DFT results

| formula | symmetry | case | functional | plasma frequency of the Drude term [eV] |
|---|---|---|---|---|
| BaPt2Al2 | I4/mmm | wavelength: 633, thickness: 10 | PBEsol, from the optical spectrum | 5.21 |